Calculated properties

Crystal; Symmetry; Functional; States at the Fermi level [per eV per atom]
Y3NiSn3Ge2; P-62m; r²SCAN; 0.55